[the Bethe-Salpeter equation for an X-ray absorption spectrum (on r²SCAN's bands)] γ-NH4I: N K-edge XANES first-peak cross section (BSE) = 11.4 Mb
[optB86b-vdW] GaN2H6F3 (C2/m, #12): mass per unit volume = 2.69 g/cm³, energy above the convex hull of competing phases = -2 meV/atom
[MACE-MPA-0+D3(BJ) (machine-learned potential)] NaAg2PS4 (P-42c): atomic volume = 22.2 A^3/atom
[r²SCAN+rVV10] CrVTe2I (Pnma): mass per unit volume = 5.88 g/cm³, energy above the convex hull of competing phases = 81 meV/atom, crystal binding energy relative to isolated atoms = 3.56 eV/atom
[r²SCAN+D4] AgH2F3 (Immm, #71): minimum VB1–VB2 splitting over states near the VBM = 0.49 eV, smallest principal effective mass of holes = 0.91 m0, energy separation to the next band at the valence band maximum = 0.80 eV, avg. intralayer hole eff. mass = 1.57 m0
[r²SCAN+rVV10] BiSbTe3 (R3m, #160): static dielectric constant κ = 105.2
[a learned potential, quasi-harmonic to first order, on a structure that the potential relaxed and DFT didn't] Dy3Hg3Sn2 intermetallic (Cmcm, #63): MLIP-predicted CLTE at T = 300 K, averaged over the three axes = 17.0 10⁻⁶/K, thermodynamic Grüneisen parameter at 300 K computed with a machine-learned interatomic potential = 2.10, thermal pressure coefficient at 300 K from a machine-learning potential = 3.51 MPa/K, MLIP-predicted coefficient of thermal expansion α_a at 300 K = 19.8 10⁻⁶/K, b-axis CTE at 300 K (ML potential) = 20.2 10⁻⁶/K, linear thermal expansion coefficient α_c at 300 K calculated with a machine learning interatomic potential = 11.0 10⁻⁶/K
[HSE06 hybrid DFT] Lu2NbO6H (P-1, #2): calculated band-gap energy = 5.02 eV
[r2SCAN meta-GGA] Ba9H4F14 (I4mm, #107): mass per unit volume = 4.62 g/cm³, energy above the convex hull of competing phases = 9 meV/atom, crystal binding energy relative to isolated atoms = 4.87 eV/atom
[HSEsol] Li3LuO3 (lithium lutetium oxide) (P21/c, #14): calculated minimum direct band gap = 6.38 eV, mass per unit volume = 5.86 g/cm³, energy above the convex hull of competing phases = 16 meV/atom
[DFT-LDA] Pb3Ti2SnO9 (lead titanium tin oxide) (P4mm, #99), -2.4% biaxial strain parallel to (001): calculated direct gap E_g,dir = 2.420 eV
[r²SCAN+rVV10] CaSiI4 (P21/m, #11): calculated band-gap energy = 2.18 eV
[HSE06 hybrid DFT] SrMg2Cl6 (P-31m): calculated band-gap energy = 6.92 eV
[r2SCAN meta-GGA] BaCu8As4 (barium copper arsenide) (I4/m, #87): mass per unit volume = 7.33 g/cm³, energy above the convex hull of competing phases = -19 meV/atom, crystal binding energy relative to isolated atoms = 3.71 eV/atom, DOS at E_F = 0.29 per eV per atom
[r²SCAN+rVV10] Li4CoH4 (lithium cobalt hydride) (I4/m, #87): maximum on-site magnetic moment = 1.06 μB, magnetic polarization J = 0.16 T, unsigned degree of spin polarisation at E_F = 100 %, min(E_non-FM) − E_FM = 45 meV per magnetic atom
[r2SCAN meta-GGA] TiPd2Pt intermetallic (I4/mmm, #139): DOS at E_F = 0.28 per eV per atom
[r²SCAN+rVV10] TiGeTe6 (C2/m, #12): atomic volume = 29.8 A^3/atom
[r²SCAN+rVV10] cesium hexachloroantimonate (C2/c, #15): highest Γ-point phonon frequency without LO–TO splitting = 350 cm-1, frequency of the most intense Raman mode in the 120–400 cm⁻¹ range = 321 cm-1, differential Raman cross-section per unit volume of the most intense peak between 120 and 400 cm⁻¹ = 958.2 10⁻⁹ per cm and steradian, Raman efficiency summed over all non-longitudinal modes between 120 and 400 cm⁻¹ = 1438.3 10⁻⁹ per cm and steradian, area of the most intense Raman band in the 120–400 cm⁻¹ range as a percentage of the full-spectrum area = 64 %
[r²SCAN, from the Fermi surface] Ba3Pd2ZnP3 (barium palladium zinc phosphide) (P-62m, #189): mean plasma frequency = 2.96 eV
[r²SCAN+U] layered lithium cobalt oxide (R-3m, #166): K_0 = 164 GPa; vs experiment: bulk modulus 149 GPa
[r²SCAN+U] Cr2VO6 (chromium vanadium oxide) (P21, #4): mass per unit volume = 4.77 g/cm³, energy above the convex hull of competing phases = 29 meV/atom, DOS at E_F = 0.06 per eV per atom
[HSE06+D3] HgAgNO3 (Cm, #8): ΔE_f = -0.14 eV/atom
[r²SCAN+rVV10] RbLa2AgSe4 (rubidium lanthanum silver selenide) (R-3m, #166): mass per unit volume = 5.53 g/cm³, energy above the convex hull of competing phases = 47 meV/atom, crystal binding energy relative to isolated atoms = 4.68 eV/atom
[r²SCAN, of the electrons alone] LiScC2N4 (C2/m, #12): double refraction = 0.772, refractive index n = 2.040